DFT results

* ordered CuIn0.5Al0.5SeS [P1]: perturbation theory (r2SCAN) ε∞ (AMSET input) 7.6
* Ag3InCl8 [C2/m]: r2SCAN+rVV10 formation enthalpy -0.9 eV/atom
* BaCuZn2 [R3m]: r2SCAN electric field gradient Vzz at Ba -15.8 ×10²¹ V/m², EFG asymmetry (Ba) 0.00, size of the Ba NMR quadrupolar coupling CQ 90.2 MHz, highest ν_NQR(Ba) 45.1 MHz, electric field gradient Vzz at Cu 5.93 ×10²¹ V/m², EFG asymmetry (Cu) 0.00
* SrLaNi2As2 [P-3m1]: r2SCAN Im ε_inter at ħω = 0.5 eV 33, Im ε_inter at ħω = 0.75 eV 25, Im ε_inter at ħω = 1 eV 15, Im ε_inter at ħω = 1.25 eV 9.6, Im ε_inter at ħω = 1.5 eV 9.3, Im ε_inter at ħω = 2 eV 13
* amorphous Zn0.55Sn0.21Ga0.13Al0.11O1.33: r2SCAN+rVV10 (remark: a learned potential made the glass) harmonic phonon specific heat at 500 K 0.551 J g⁻¹ K⁻¹, harmonic phonon specific heat at 600 K 0.569 J g⁻¹ K⁻¹
* Ba2ZnSnSe5 [Cmc2_1]: r2SCAN+rVV10 formation energy relative to the convex hull 52 meV per atom, cohesive energy per atom 3.96 eV/atom, ρ_calc 5.54 g/cm^3, formation energy with SOC -1.388 eV/atom
* calcium oxide: diffusion Monte Carlo on cohesion (with LDA's fixed nodes) DMC cohesive energy 5.49 eV/atom [measured: cohesive energy = 5.505 eV per atom]
* TaZrS3Te [P3m1]: r2SCAN+D3(BJ) density of electronic states g(E) within roughly 0.2 eV on either side of the Fermi level 0.539 states/eV per atom, polycrystalline shear modulus in the Voigt-Reuss-Hill approximation 23.60 GPa, VRH-averaged elastic modulus E 60.38 GPa, single-crystal elastic constant C11 153.3 GPa, single-crystal elastic constant C12 52.08 GPa, single-crystal elastic constant C13 9.21 GPa
* chalcopyrite lithium indium telluride [I-42d], (1 1 0) surface plane: r2SCAN+rVV10 γ_surf 0.4 J m-2
* B2 TiOs [Pm-3m], holes: r2SCAN+SOC (remark: The undoped crystal's own electrons and holes change the coefficient by 10 μV/K or more up to 10²¹ per cm³ at 300 K, up to 10²¹ at 600 K and up to 10²¹ at 900 K, and the second set's often at heavier doping and lower temperature too. Those values hang on the overlap, and on giving electrons and holes the same relaxation time. HSE06 gives these bands no gap) thermoelectric power at 300 K and a carrier density of 1e+18 cm⁻³ 3 μV/K, thermoelectric power at 300 K and a carrier density of 1e+19 cm⁻³ 3 μV/K, thermoelectric power at 300 K and a carrier density of 1e+20 cm⁻³ 3 μV/K, thermoelectric power at 300 K and a carrier density of 1e+21 cm⁻³ 4 μV/K
* ilmenite-type magnesium metagermanate, C(Ge), substitution level 1/8: LDA (remark: doubtful: it includes the strain energy of another functional's geometry) substitution energy E_sub 3.8 eV
* LaYMo2N6 [Pm], -2.4% uniaxial deformation along [001]: MACE-MPA-0+D3(BJ) (machine-learned potential) volume per atom 15 Å3/atom